Sr8Ga8O19(110) [Cm] was studied in DFT (r2SCAN), where its surface energy equals 1.14 J/m².
Within DFT (r2SCAN), beta-magnesium sulfate(100) (terminated by O over S and 3 O) is found to have a surface energy of 0.96 J/m².
Ru3B(110) [Cmcm] (8.0 Å film) was studied in DFT (r2SCAN), where its surface energy equals 3.52 J/m².
The (100) surface of GeSeS [I212121] was studied in DFT (r2SCAN), where its surface energy equals 0.40 J/m².
Within r2SCAN+U, the (001) surface of NaUO3 [Pnma] (ending in 2 O over O) is found to have a surface energy of 1.09 J/m².
La2RuRh4B4(011) [Fmmm] was studied in DFT (r2SCAN), where its surface energy equals 1.94 J/m².
Hf2AlSi2(100) [Immm] (9.6 Å film) was studied in DFT (LDA) (remark: doubtful: it includes the strain energy of another functional's geometry), where its surface energy equals 2.04 J/m².
Within DFT (r2SCAN), the (110) surface of NaSbF6 [Fm-3m] (ending in 2 F over NaSbF2) is found to have a surface energy of 0.21 J/m².
Within r2SCAN+rVV10, the (10-14) surface of SnGe4Te4Se [R3m] is found to have a surface energy of 0.46 J/m².
Nb36RhSi23(011) [Pmm2] was studied in DFT (r2SCAN), where its surface energy equals 2.23 J/m².
Within DFT (r2SCAN), Hf2PdSb3(100) [P-4m2] (terminated by half a layer of HfSb2 over HfPdSb) is found to have a surface energy of 1.25 J/m².
Nb4Au(001) [C2/m] (10.8 Å film) was studied in DFT-PBEsol, where its surface energy equals 2.41 J/m².